Computed values

NbLi3O4 (C2/m, monoclinic) by HSE06 -> calculated bandgap 4.04 eV